Computed values

HfTiSi2O8 [I-4m2] was studied in PET-OMAD-S (machine-learned potential), where its orientation-averaged linear thermal expansion coefficient αL(300 K) equals 3.814 ×10⁻⁶ K⁻¹, its thermodynamic Grüneisen parameter γth at 300 K equals 0.936, its Cp at 300 K equals 202.7 J/(mol K) and its S_298.15 equals 176.4 J/(mol K). Within DFT (r2SCAN), Cu1 Nb5 [No. 65] is found to have a formation energy relative to the convex hull of 71 meV atom⁻¹, an E_coh of 5.94 eV per atom, a D(EF) of 1.04 per eV per atom, a band value of the electronic specific heat coefficient of 14.76 mJ/(mol K²) and a theoretical density of 8.59 g cm⁻³. SrCaMgSbAs [Cmc21] was studied in r2SCAN+rVV10, where its phonon entropy at 50 K equals 22.0 J/(mol K), its phonon entropy at 100 K equals 67.0 J/(mol K), its phonon entropy at 200 K equals 137.0 J/(mol K), its phonon entropy at 298 K equals 183.0 J/(mol K), its phonon entropy at 600 K equals 267.5 J/(mol K) and its phonon entropy at 1000 K equals 331.0 J/(mol K). Within DFT (r2SCAN), Ca2 Li3 Se6 U1 [No. 12] is found to have a phonon entropy at 50 K of 49 J/(mol K), a phonon entropy at 100 K of 154 J/(mol K), a phonon entropy at 200 K of 320 J/(mol K), a phonon entropy at 298 K of 432 J/(mol K), a phonon entropy at 600 K of 635 J/(mol K) and a phonon entropy at 1000 K of 787 J/(mol K). Al2 B3 N4 P1 [No. 44] was studied in DFT (r2SCAN), where its lowest optical-branch frequency at the BZ center (negative for an imaginary mode) equals 215.4 1/cm, its orientation-averaged linear thermal expansion coefficient αL(300 K) equals 3.491 ×10⁻⁶ K⁻¹, its thermodynamic Grüneisen parameter γth at 300 K equals 1.001, its Cp at 300 K equals 134.7 J/(mol K) and its S_298.15 equals 86.51 J/(mol K). Li2CrVSe4 [P2/m] was studied in DFT (r2SCAN), where its formation energy relative to the convex hull equals 17 meV atom⁻¹, its E_coh equals 3.80 eV per atom, its D(EF) equals 0.05 per eV per atom, its band value of the electronic specific heat coefficient equals 0.96 mJ/(mol K²) and its theoretical density equals 4.81 g cm⁻³. Zr20.2La8.7Hf5.9O65.2 glass was studied in r2SCAN+rVV10 (remark: a learned potential made the glass), where its vibrational entropy at 300 K equals 2.54 k_B per atom and its zero-point energy (ZPE) equals 63.4 meV atom⁻¹. Within PBEsol+DMFT, Ni2 Sc7 Te2 [No. 44] is found to have a Sommerfeld coefficient γ of 26.04 mJ/(mol K²).